{"formula": "trigonal beryllium zinc sulfide BeZn₂S₃", "sg": "P3m1", "xc": "PET-OMat-S+D3(BJ) (machine-learned potential)", "cell volume [Å³]": 105.5, "number of formula units Z": 1, "volume per atom [Å³]": 17.59}
{"formula": "orthorhombic hafnium titanium nitride HfTiN", "sg": "Pmn2₁", "xc": "r²SCAN", "volume of the conventional unit cell [Å³]": 82.98, "number of atoms in the cell": 6}
{"formula": "tetragonal Ni-Cu-Al compound NiCu₃Al₄", "sg": "P4/mmm", "xc": "HSE", "cell volume [Å³]": 102.5, "number of formula units Z": 1, "volume per atom [Å³]": 12.82}
{"formula": "trigonal Cs₃Sb₂Cl₉", "sg": "P321", "xc": "GGA-PBEsol", "unit cell volume [Å³]": 452.0, "number of atoms in the cell": 14, "volume per atom [Å³]": 32.29}
{"formula": "orthorhombic yttrium scandium indium nitride YSc₂In₂N₅", "sg": "Imm2", "xc": "GGA-PBEsol", "unit cell volume (Z = 2) [Å³]": 247.5}
{"formula": "tetragonal KFe₂OF₅", "sg": "P4/mmm", "xc": "r²SCAN+U", "volume of the unit cell (Z = 2) [Å³]": 242.8, "volume per atom [Å³]": 13.49}
{"formula": "anti-CdI2-type Ti2O", "sg": "P-3m1", "xc": "PET-OMAD-S (machine-learned potential)", "unit-cell volume (3 atoms) [Å³]": 35.63}
{"formula": "monoclinic Ti-Ta-Mo compound TiTaMo", "sg": "C2/m", "xc": "r²SCAN", "unit cell volume (12 atoms) [Å³]": 200.4}
{"formula": "hexagonal titanium ruthenium antimonide Ti₆RuSb₂", "sg": "P6̄2m", "xc": "r²SCAN", "cell volume V [Å³]": 160.9, "number of formula units Z": 1}
{"formula": "monoclinic Ni-Au-In compound NiAu₇In", "sg": "Cm", "xc": "r²SCAN", "unit-cell volume (18 atoms) [Å³]": 308.3}
{"formula": "orthorhombic ordered Cd₀.₇₅Zn₀.₂₅Te", "sg": "Cmmm", "xc": "PET-MAD-S 1.6 (machine-learned potential)", "cell volume [Å³]": 440.2, "number of atoms in the cell": 16, "volume per atom [Å³]": 27.51}
{"formula": "Sb2SiS5", "sg": "P-1", "xc": "r²SCAN+rVV10", "volume of the unit cell [Å³]": 456.2, "number of formula units Z": 2}
{"formula": "monoclinic CdSnHg₄Zn₂Te₈", "sg": "Cm", "xc": "GGA-PBEsol", "unit-cell volume (32 atoms) [Å³]": 1032}
{"formula": "monoclinic Ti₈Al₂CN₃O₂", "sg": "Cm", "xc": "r²SCAN", "cell volume [Å³]": 368.1, "number of atoms in the cell": 32}
{"formula": "cubic strontium palladium boride Sr₂Pd₆B", "sg": "Fm3̄m", "xc": "GGA-PBEsol", "unit cell volume (36 atoms) [Å³]": 594.7, "volume per atom [Å³]": 16.52}
{"formula": "YScInN3", "sg": "Cmcm", "xc": "GGA-PBEsol", "unit-cell volume (24 atoms) [Å³]": 305.9, "volume per atom [Å³]": 12.74}